| Formula | Symmetry | Theory | Magnetic moment at the Gd site [μB] | Magnetic moment at the Ru site [μB] | Magnetic moment at the Pt site [μB] |
|---|---|---|---|---|---|
| Gd2RuPt | P4/mmm | r2SCAN meta-GGA | 7.10 | -0.55 | -0.10 |